Formula, Space group, System, Method, Activation energy for migration in all three dimensions [eV]
stannite Cu2CdSiTe4, I-42m, "Cu migration by the vacancy mechanism, charge: 1, path: the easiest that leads in all three directions", r2SCAN+rVV10 on a learned potential's paths, 1.00
LiKTe, "P4/nmm, tetragonal", "Li interstitial migration, ion charge: 1, path: the easiest that leads in all three directions", r2SCAN+rVV10 on a learned potential's paths, 0.58